Q: What does r2SCAN+rVV10 with HSE06 band edges give for Sm on Hf's site in 1T-HfSe2 in P-3m1 (in the growth that favours it most)?
A: The E_f(q = 0, EF = E_VBM) is 1.40 eV and the E_f(q = -1, EF = E_VBM) is 1.42 eV.

Task: estimate the r2SCAN with HSE06 band edges result for Li_i in Na2LiN3H6 in P42/m (in equilibrium with the host's decomposition products).
Answer: E_f(q = +1, EF = E_VBM) -2.45 eV and E_f(q = 0, EF = E_VBM) 1.51 eV

Q: What does r2SCAN with HSE06 band edges give for F on O's site in Sr2CuGaO3S in P4/nmm (site 2c at 0.25 0.25 0.57, in the growth that favours it most)?
A: The E_f(q = +1, EF = E_VBM) is 0.82 eV, the E_f(q = 0, EF = E_VBM) is 2.86 eV and the E_f(q = -1, EF = E_VBM) is 5.04 eV.

Q: What does r2SCAN with HSE06 band edges give for interstitial Li in Nb2O5 in P1 (in the growth that favours it most)?
A: The E_f(q = +1, EF = E_VBM) is -2.73 eV and the E_f(q = 0, EF = E_VBM) is 0.31 eV.

Q: What does r2SCAN with HSE06 band edges give for V_Sc in ScCuS2 in P3m1 (at the chemical potential limit most favorable to the defect) (remark: further charges may be stable)?
A: The E_f(q = +1, EF = E_VBM) is 2.35 eV, the E_f(q = -1, EF = E_VBM) is 3.23 eV and the E_f(q = -3, EF = E_VBM) is 3.56 eV.

Task: estimate the r2SCAN with HSE06 band edges result for interstitial Sn in rutile SnO2 in P42/mnm (in the growth that favours it most) (remark: further charges may be stable).
Answer: E_f(q = +4, EF = E_VBM) -4.84 eV, E_f(q = +3, EF = E_VBM) -2.36 eV, E_f(q = +1, EF = E_VBM) 3.12 eV and E_f(q = 0, EF = E_VBM) 5.94 eV

Q: What does r2SCAN+rVV10 with HSE06 band edges give for Ni_Sb in Sb4Se3S3 in Pmc21 (2b position, fractional coordinates 0.5, 0.42, 0.94, optimal growth conditions for forming the defect)?
A: The E_f(q = +1, EF = E_VBM) is 0.86 eV, the E_f(q = 0, EF = E_VBM) is 1.50 eV, the E_f(q = -1, EF = E_VBM) is 1.78 eV, the E_f(q = -2, EF = E_VBM) is 2.72 eV and the E_f(q = -3, EF = E_VBM) is 3.97 eV.

Task: estimate the r2SCAN+rVV10 with HSE06 band edges result for Br on S's site in AsS2 in P21 (site 2a at 0.32 0.51 0.44, in the growth that favours it most).
Answer: E_f(q = +1, EF = E_VBM) 0.41 eV, E_f(q = 0, EF = E_VBM) 1.78 eV and E_f(q = -1, EF = E_VBM) 2.69 eV

Q: What does r2SCAN with HSE06 band edges give for N_O in V2O5 (divanadium pentoxide) in Cc (4a site (0.33, 0.5, 0.32), most favorable growth conditions for the defect) (remark: further charges may be stable)?
A: The E_f(q = +1, EF = E_VBM) is 2.27 eV, the E_f(q = 0, EF = E_VBM) is 4.58 eV and the E_f(q = -1, EF = E_VBM) is 6.14 eV.

Q: What does r2SCAN with HSE06 band edges give for V_O in Rb2CdSe2O6 in R-3m (at the chemical potential limit most favorable to the defect)?
A: The E_f(q = +2, EF = E_VBM) is -1.75 eV, the E_f(q = +1, EF = E_VBM) is -0.85 eV, the E_f(q = 0, EF = E_VBM) is 1.43 eV, the E_f(q = -1, EF = E_VBM) is 6.09 eV and the E_f(q = -2, EF = E_VBM) is 10.78 eV.

Task: estimate the r2SCAN with HSE06 band edges result for V_B in NbCsB2O6 in Pmn21 (at the chemical potential limit most favorable to the defect).
Answer: E_f(q = -3, EF = E_VBM) 12.45 eV

Task: estimate the r2SCAN with HSE06 band edges result for Mn_Ga in Al7GaO12 in R-3 (at the chemical potential limit most favorable to the defect).
Answer: E_f(q = +1, EF = E_VBM) -2.89 eV, E_f(q = -1, EF = E_VBM) 4.53 eV, E_f(q = -2, EF = E_VBM) 12.19 eV, E_f(q = -3, EF = E_VBM) 19.30 eV and E_f(q = -4, EF = E_VBM) 27.09 eV

Task: estimate the r2SCAN with HSE06 band edges result for O_i in ilmenite zinc tin trioxide (at the chemical potential limit most favorable to the defect).
Answer: E_f(q = +1, EF = E_VBM) 2.14 eV, E_f(q = 0, EF = E_VBM) 3.36 eV, E_f(q = -1, EF = E_VBM) 6.59 eV and E_f(q = -2, EF = E_VBM) 9.18 eV

Task: estimate the r2SCAN with HSE06 band edges result for Ag vacancy in Ag3AsS4 in Pmn21 (site 4b at 0.23 0.31 0.46, in the growth that favours it most).
Answer: E_f(q = 0, EF = E_VBM) 1.08 eV and E_f(q = -1, EF = E_VBM) 1.21 eV

Task: estimate the r2SCAN with HSE06 band edges result for Co_Zr in baddeleyite (zirconium(IV) oxide) (at the chemical potential limit most favorable to the defect).
Answer: E_f(q = 0, EF = E_VBM) 2.77 eV, E_f(q = -1, EF = E_VBM) 4.19 eV and E_f(q = -2, EF = E_VBM) 6.60 eV

Q: What does r2SCAN with HSE06 band edges give for F on O's site in Tm4O4(BO3)Cl in P21/c (site 4e at 0.08 0.62 0.59, in the growth that favours it most)?
A: The E_f(q = +1, EF = E_VBM) is -3.46 eV and the E_f(q = -1, EF = E_VBM) is 7.85 eV.

Task: estimate the r2SCAN+rVV10 with HSE06 band edges result for C_O in TaOI2 in C2/m (in equilibrium with the host's decomposition products).
Answer: E_f(q = -2, EF = E_VBM) 7.55 eV

Q: What does r2SCAN with HSE06 band edges give for Pt_Zn in PtZnBa3O6 in R-3c (at the chemical potential limit most favorable to the defect)?
A: The E_f(q = -1, EF = E_VBM) is 3.46 eV and the E_f(q = -2, EF = E_VBM) is 6.65 eV.

Task: estimate the r2SCAN with HSE06 band edges result for V_Ba in Dion–Jacobson Ta3Ba2CsO10 (at the chemical potential limit most favorable to the defect).
Answer: E_f(q = +1, EF = E_VBM) 2.74 eV and E_f(q = -2, EF = E_VBM) 5.52 eV

Q: What does r2SCAN with HSE06 band edges give for Si_B in AgBS2 in R3c (at the chemical potential limit most favorable to the defect)?
A: The E_f(q = +1, EF = E_VBM) is 0.71 eV, the E_f(q = 0, EF = E_VBM) is 2.26 eV and the E_f(q = -1, EF = E_VBM) is 2.90 eV.

Q: What does r2SCAN+rVV10 with HSE06 band edges give for Sb_Te in AlZnSbTe in R3m (at the chemical potential limit most favorable to the defect)?
A: The E_f(q = 0, EF = E_VBM) is 0.72 eV and the E_f(q = -1, EF = E_VBM) is 0.77 eV.

Q: What does r2SCAN with HSE06 band edges give for Mg_In in AgInW2O8 (silver indium tungsten oxide) in P2/c (at the chemical potential limit most favorable to the defect) (remark: further charges may be stable)?
A: The E_f(q = 0, EF = E_VBM) is 1.33 eV and the E_f(q = -1, EF = E_VBM) is 2.00 eV.

Q: What does r2SCAN with HSE06 band edges give for As_i in quartz-type boron arsenate (at the chemical potential limit most favorable to the defect) (remark: further charges may be stable)?
A: The E_f(q = +3, EF = E_VBM) is -3.21 eV, the E_f(q = +2, EF = E_VBM) is -0.60 eV, the E_f(q = +1, EF = E_VBM) is 2.10 eV, the E_f(q = 0, EF = E_VBM) is 5.51 eV and the E_f(q = -1, EF = E_VBM) is 8.92 eV.

Q: What does r2SCAN with HSE06 band edges give for In on Zn's site in Cu2ZnIn2S5 in Cm (in the growth that favours it most)?
A: The E_f(q = +1, EF = E_VBM) is -0.49 eV, the E_f(q = 0, EF = E_VBM) is 0.65 eV and the E_f(q = -1, EF = E_VBM) is 2.58 eV.